Simulation summary

We ran r2SCAN on CsCl-type AgF and found that its 450 nm reflectance is 16 %, its 550 nm reflectance is 15 %, its 633 nm reflectance is 15 % and its 650 nm reflectance is 15 %.
When AcCd5 (space group P6/mmm, no. 191) is calculated with r2SCAN, the 450 nm reflectance is 68 %, the 550 nm reflectance is 69 %, the 633 nm reflectance is 64 % and the 650 nm reflectance is 63 %.
When PdAu5In2 (space group Pbam, no. 55) is calculated with r2SCAN, the 450 nm reflectance is 53 %, the 550 nm reflectance is 58 %, the 633 nm reflectance is 61 % and the 650 nm reflectance is 62 %.
When LaNiZn3 (space group Cmcm) is calculated with r2SCAN, the 450 nm reflectance is 60 %, the 550 nm reflectance is 57 %, the 633 nm reflectance is 59 % and the 650 nm reflectance is 60 %.
When W2Ru5ZnB2 (space group P4/mbm) is calculated with r2SCAN, the 450 nm reflectance is 55 %, the 550 nm reflectance is 53 %, the 633 nm reflectance is 54 % and the 650 nm reflectance is 55 %.
We ran r2SCAN on BaInGe (space group P63/mmc, no. 194) and found that its 450 nm reflectance is 44 %, its 550 nm reflectance is 43 %, its 633 nm reflectance is 40 % and its 650 nm reflectance is 39 %.
When CaAgAu (space group C2/m, no. 12) is calculated with r2SCAN, the 450 nm reflectance is 63 %, the 550 nm reflectance is 65 %, the 633 nm reflectance is 58 % and the 650 nm reflectance is 57 %.
When BaSrAuZn (space group Amm2, no. 38) is calculated with r2SCAN, the 450 nm reflectance is 48 %, the 550 nm reflectance is 58 %, the 633 nm reflectance is 63 % and the 650 nm reflectance is 64 %.
We ran r2SCAN on Mg3PdGa3Si2 (space group P-62m, no. 189) and found that its 450 nm reflectance is 60 %, its 550 nm reflectance is 57 %, its 633 nm reflectance is 64 % and its 650 nm reflectance is 64 %.
When Cu3Au2Zn8 (space group Cmmm, no. 65) is calculated with r2SCAN, the 450 nm reflectance is 68 %, the 550 nm reflectance is 80 %, the 633 nm reflectance is 85 % and the 650 nm reflectance is 85 %.
We ran r2SCAN on Y2Ir5InGa2 (space group P4/mbm, no. 127) and found that its 450 nm reflectance is 48 %, its 550 nm reflectance is 56 %, its 633 nm reflectance is 57 % and its 650 nm reflectance is 58 %.
We ran r2SCAN on SrNi3Si2 (space group P63/mmc) and found that its 450 nm reflectance is 38 %, its 550 nm reflectance is 50 %, its 633 nm reflectance is 59 % and its 650 nm reflectance is 61 %.